Computed values

1. cementite (Fe₃C) in Pnma: HSE06+D3 ΔEf 0.21 eV/atom; vs measured: formation enthalpy = 21 kJ/mol (298 K)